Formula; Space group; Method; Result
YIr2Ge2; P4/nmm; PET-OMat-S (machine-learned potential); cell volume V (10 atoms) 181.0 Å³
TiSi2O6; P-1; r2SCAN+rVV10; cell volume V (Z = 2) 220.1 Å³
ordered ScCdIn0.5Ga0.5C2; #121; DFT (r2SCAN); "cell volume V (20 atoms) 326.0 Å³; volume per atom 16.30 Å³"
SnCd2HgSe4; #82; PET-MAD-S 1.6 (machine-learned potential); "cell volume V 500.6 Å³; number of atoms in the cell 16; volume per atom 31.29 Å³"